Computed values

compound  symmetry  functional  result
TcCl3  C2/m  r2SCAN+rVV10  electron mass parallel to the a-axis 1.1 m_0; effective electron mass in the b direction 5.8 m_0
orthorhombic Lu$_3$O$_4$Br  Cmcm  r2SCAN  electron mass parallel to the a-axis 0.31 m_0; effective electron mass in the c direction 0.41 m_0; effective electron mass in the b direction 0.47 m_0
rhombohedral Rb$_3$Tl$_3$CoBr$_8$  R$\bar{3}$m  r2SCAN+U+rVV10  electron mass m* in the basal (ab) plane 35 m_0; effective electron mass in the c direction 25 m_0
N2H3I3  P21/m  r2SCAN+rVV10  effective electron mass in the b direction 0.42 m_0; m$_e$* (22° from a*) 0.75 m_0; m$_e$* (15° from [10$\bar{1}$]) 1.2 m_0
tetragonal YCmV$_2$O$_8$  I$\bar{4}$m2  r2SCAN  electron mass m* in the basal (ab) plane 1.3 m_0; effective electron mass in the c direction 0.95 m_0
MoO3  Pna21  r2SCAN  effective electron mass in the c direction 0.39 m_0; electron mass parallel to the a-axis 1.2 m_0; effective electron mass in the b direction 1.3 m_0
C14H15Cl2NS  P-1  r2SCAN+rVV10  m$_e$* (17° from a*) 3.9 m_0; m$_e$* (10° from [11$\bar{1}$]) 4.5 m_0; m$_e$* (7° from [011]) 10 m_0
triclinic C$_{16}$H$_{26}$Co$_2$O$_4$P$_2$  P$\bar{1}$  r2SCAN+rVV10  m$_e$* (8° from [011]) 2.0 m_0; m$_e$* (10° from [01$\bar{1}$]) 3.9 m_0; m$_e$* (9° from a*) 23 m_0
rhombohedral Li$_4$Tm$_3$YSe$_8$  R$\bar{3}$m  r2SCAN  electron mass m* in the basal (ab) plane 0.44 m_0; effective electron mass in the c direction 0.60 m_0
F₆RuTl₂  C2/m  r2SCAN  m$_e$* (2° from a*) 17 m_0; effective electron mass in the b direction 42 m_0
Ni(PF6)2  P-1  r2SCAN+U+rVV10  effective mass of electrons (19° from the normal to the a–c plane) 7.1 m_0; conduction-band effective mass at 7° from the a axis 16 m_0
orthorhombic KLiCu$_2$Cl$_4$  I222  r2SCAN+rVV10  electron mass parallel to the a-axis 0.54 m_0; effective electron mass in the b direction 0.59 m_0; effective electron mass in the c direction 0.93 m_0
wolframite-type InVO4  P2/c  r2SCAN  m$_e$* (31° from a*) 1.7 m_0; effective electron mass in the b direction 2.3 m_0; effective electron mass at 31° to the c direction 8.0 m_0
monoclinic thallium dihydrogen phosphate (TlH$_2$PO$_4$)  P2$_1$/c  r2SCAN  effective electron mass in the b direction 0.48 m_0; electron mass parallel to the a-axis 1.0 m_0
monoclinic CuCrHfS$_4$  P2/m  r2SCAN  effective electron mass in the b direction 0.26 m_0; effective electron mass m*$_e$ (∥ [101]) 0.45 m_0; effective electron mass m*$_e$ (∥ [10$\bar{1}$]) 23 m_0
monoclinic RbI$_2$Br  Cm  r2SCAN+rVV10  m$_e$* (12° from [101]) 0.36 m_0; effective electron mass in the b direction 2.7 m_0; m$_e$* (20° from [10$\bar{1}$]) 4.9 m_0